First-principles data

r2SCAN+rVV10 gives Fe2FrS3 (Cmcm, orthorhombic) a unit cell volume of 616.8 Å³, a number of formula units Z of 4 and a volume per atom of 25.70 Å³. r²SCAN predicts that Al2NiPt (P4/mmm, tetragonal) has a unit cell volume (4 atoms) of 52.78 Å³. WC predicts that Ag2AlY (Fm-3m, cubic) has a unit cell volume of 307.1 Å³, a number of atoms in the cell of 16 and a volume per atom of 19.20 Å³. PET-MAD-S 1.6 (machine-learned potential) predicts that Pd3Ti4W (P4/mmm, tetragonal) has a unit cell volume (8 atoms) of 125.7 Å³.